compound & space group & functional & result \\
\hline
tetragonal Cs₂UI₂Br₄ & I4/mmm, No. 139 & r²SCAN+U & band centre from the valence band top (filled shells, I 5p) -1.06 eV; electrons per atom (filled shells, Br 4p) 5.4; band centre from the valence band top (filled shells, Br 4p) -1.88 eV \\
orthorhombic CdSiAsP & I2₁2₁2₁, No. 24 & r²SCAN & band centre from the valence band top (filled shells, As 4p) -2.62 eV; electrons per atom (filled shells, P 3p) 4.1; band centre from the valence band top (filled shells, P 3p) -2.94 eV \\